Simulation summary

[PBE] MgCdS2 in P3m1: unit cell volume (4 atoms) = 97.96 Å³, volume per atom = 24.49 Å³
[r2SCAN+rVV10] CsNpSSe in P-3m1, #164: unit cell volume = 256.6 Å³, number of formula units Z = 2
[HSE06] Fe2NbP2Zr in Pmn2_1, #31: unit cell volume = 155.2 Å³, number of formula units Z = 2
[PBE+D3(BJ)] Pt2Se6Zr in P-3m1, #164: unit cell volume = 192.9 Å³, number of formula units Z = 1
[r2SCAN] CaO3V in Cmcm, #63: unit cell volume = 333.4 Å³, number of atoms in the cell = 20
[PBE] C6Co6Fe6Ho in R-3m, #166: unit cell volume (hexagonal axes) = 537.5 Å³, number of atoms in the cell = 57, volume per atom = 9.430 Å³
[r2SCAN+U] O8V3Zn in Iba2, #45: unit cell volume = 1183 Å³, number of formula units Z = 8, volume per atom = 12.32 Å³
[MS2] Cs2HI in P4/mbm, #127: unit cell volume = 345.2 Å³, number of atoms in the cell = 8, volume per atom = 43.15 Å³
[BLYP] NiPtSi2Ti2 in Pmn2_1, #31: unit cell volume = 178.5 Å³, number of formula units Z = 2
[r2SCAN+rVV10] Ge2Se3S in I212121: unit cell volume = 609.1 Å³, number of atoms in the cell = 24
[PET-OMAD-S (machine-learned potential)] Cl2INa in P6_3/mmc, #194: unit cell volume (8 atoms) = 254.8 Å³
[SevenNet-l3i5 (machine-learned potential)] Ni3Os in I4/mmm: unit cell volume = 93.22 Å³, number of atoms in the cell = 8
[LDA] alpha-Ga2O3 in R-3c, #167: unit cell volume (hexagonal axes) = 287.1 Å³, number of atoms in the cell = 30, volume per atom = 9.570 Å³
[r2SCAN+SOC] Al3PtZr2 in P3m1, #156: unit cell volume = 108.5 Å³, number of atoms in the cell = 6
[r2SCAN+D3(BJ)] C3H12InN in R3m: unit cell volume (hexagonal axes, Z = 3) = 512.4 Å³
[SevenNet-l3i5 (machine-learned potential)] CaO6Zn5 in P-4m2, #115: unit cell volume = 158.3 Å³, number of formula units Z = 1
[LDA] O4PSb in Cmcm, #63: unit cell volume (Z = 4) = 308.6 Å³
[LDA] Cd2Se2SnTe in I4/mmm, #139: unit cell volume = 295.6 Å³, number of formula units Z = 2
[PBE] LiPN2 in I-42d: unit cell volume = 152.2 Å³, number of formula units Z = 4, volume per atom = 9.516 Å³
[r2SCAN+rVV10] NiOPoSn in P4/nmm, #129: unit cell volume = 186.7 Å³, number of formula units Z = 2
[r2SCANh] BaO4W in P2_1/c, #14: unit cell volume (Z = 8) = 709.0 Å³, volume per atom = 14.77 Å³
[r2SCAN+D3(BJ)] As4S3Te3 in C2/m, #12: unit cell volume = 494.9 Å³, number of formula units Z = 2
[PBE+D3(BJ)] SeTeW in P-3m1, #164: unit cell volume = 132.0 Å³, number of atoms in the cell = 6
[r2SCAN] GeRuU in Pnma, #62: unit cell volume (Z = 4) = 226.2 Å³
[PET-MAD-S 1.6+D3(BJ) (machine-learned potential)] As6BiGa7 in I-4m2, #119: unit cell volume (28 atoms) = 661.4 Å³
[MS2] rock-salt LaTe in Fm-3m: unit cell volume (8 atoms) = 265.2 Å³
[MS1] AuMgPd2 in P4/mmm, #123: unit cell volume = 61.82 Å³, number of atoms in the cell = 4
[r2SCAN] BaSr3Si8 in P-3m1: unit cell volume (12 atoms) = 288.3 Å³
[r2SCAN+rVV10] LiP2RbSi in P2_1/c, #14: unit cell volume = 445.2 Å³, number of formula units Z = 4
[PBEsol] Cd3S2Se in Cm, #8: unit cell volume = 621.8 Å³, number of atoms in the cell = 24
[MACE-MPA-0 (machine-learned potential)] AgLi3Pd2Y6 in I4mm, #107: unit cell volume (24 atoms) = 573.4 Å³
[HSE06] Ir2Pd2CoNi3Si4 in Fmm2: unit cell volume = 585.4 Å³, number of formula units Z = 4, volume per atom = 12.19 Å³